DFT results

- Mg3O2Se [P-3m1]: SevenNet-l3i5 (machine-learned potential) unit cell volume (Z = 1) 80.19 Å³
- Ba8Bi2AsP [Amm2, no. 38]: MACE-MPA-0 (machine-learned potential) unit-cell volume (24 atoms) 996.2 Å³, volume per atom 41.51 Å³
- I2O5 [Pc, no. 7]: r²SCAN+D4 unit cell volume (Z = 2) 220.1 Å³, volume per atom 15.72 Å³
- AgMgPuCl6 [P-31c, no. 163]: r²SCAN+U unit cell volume 464.0 Å³, number of formula units Z 2, volume per atom 25.78 Å³
- Pt3PdGe4 [Pm, no. 6]: DFT (r2SCAN) volume of the unit cell 131.0 Å³, number of atoms in the cell 8
- MgPb2SSe2 [Imm2]: DFT (r2SCAN) volume of the unit cell 307.3 Å³, number of formula units Z 2
- TiPdNiSn [F-43m, no. 216]: DFT (PBEsol) unit cell volume 241.5 Å³, number of formula units Z 4
- MgZn8 [I4/mmm, no. 139]: DFT (PBEsol) unit cell volume 266.4 Å³, number of formula units Z 2, volume per atom 14.80 Å³
- luzonite-type InGa3P4 [P-43m]: r²SCANh cell volume 171.4 Å³, number of formula units Z 1
- SnSi3 [Pmn21]: PET-OMAD-S (machine-learned potential) conventional cell volume (8 atoms) 185.1 Å³
- LiNbO3-type ZnSnO3 [R3c]: SevenNet-l3i5 (machine-learned potential) conventional cell volume (hexagonal axes) 352.4 Å³, number of formula units Z 6, volume per atom 11.75 Å³
- LiCu6O8 [Fm-3m]: DFT (r2SCAN) unit cell volume 714.0 Å³, number of atoms in the cell 60
- NbI5 [P-1, no. 2]: rev-vdW-DF2 cell volume V (12 atoms) 453.8 Å³
- CdP2 [I4122, no. 98]: r²SCAN+rVV10 volume of the unit cell (12 atoms) 264.6 Å³
- HfZr2Fe6Al3 [Immm]: DFT (PBEsol) volume of the conventional unit cell 319.0 Å³, number of formula units Z 2, volume per atom 13.29 Å³
- HfZrCO [R3m, no. 160]: HSEsol+SOC conventional cell volume (hexagonal axes) 146.7 Å³, number of atoms in the cell 12
- Cd4ZnSTe4 [R3m, no. 160]: DFT (PBEsol) volume of the conventional unit cell (hexagonal axes, 30 atoms) 926.8 Å³
- Ba4Bi4Te4S7 [C2/m, no. 12]: r²SCAN+rVV10 cell volume V (Z = 2) 1199 Å³
- CdScAlTe4 [I-4, no. 82]: SevenNet-l3i5 (machine-learned potential) volume of the unit cell 495.5 Å³, number of formula units Z 2, volume per atom 35.40 Å³
- SrAu2Sn2 [P4/nmm, no. 129]: N12 cell volume V 247.8 Å³, number of formula units Z 2, volume per atom 24.78 Å³
- Pd3AuSn2 [P-3m1]: DFT (PBEsol) unit cell volume 102.0 Å³, number of formula units Z 1
- AgSe2TaO7 [Cmcm, no. 63]: MACE-MPA-0+D3(BJ) (machine-learned potential) unit cell volume (Z = 4) 627.4 Å³, volume per atom 14.26 Å³
- CsPdAs [Immm, no. 71]: DFT (r2SCAN) unit cell volume 364.6 Å³, number of formula units Z 4
- hawleyite (CdS): DFT (PBE) unit cell volume (8 atoms) 207.0 Å³
- In4(P2S6)3 [P21/c, no. 14]: revPBE (remark: it relaxed far from the starting structure) unit cell volume 1844 Å³, number of formula units Z 2, volume per atom 32.92 Å³
- MgReS4 [Cmmm, no. 65]: DFT (r2SCAN) cell volume (Z = 2) 242.0 Å³
- BaSrCaMgSi2O8 [P3m1, no. 156]: MACE-MPA-0 (machine-learned potential) cell volume V 184.9 Å³, number of atoms in the cell 14, volume per atom 13.21 Å³
- Na4Sn2Se3STe2 [P1, no. 1]: DFT (PBEsol) volume of the unit cell 403.7 Å³, number of formula units Z 1
- NaNiCl4 [P-1, no. 2]: r²SCAN+U+rVV10 conventional cell volume (Z = 1) 130.4 Å³, volume per atom 21.74 Å³
- Ge2BiSbTe5 [Cm, no. 8]: PET-OMat-S (machine-learned potential) volume of the conventional unit cell (18 atoms) 599.5 Å³, volume per atom 33.31 Å³
- TiCoGa [Pnma, no. 62]: DFT (PBE) cell volume V (12 atoms) 167.6 Å³
- SrZn2Ge2 [P4/nmm]: DFT (r2SCAN) unit cell volume (10 atoms) 202.0 Å³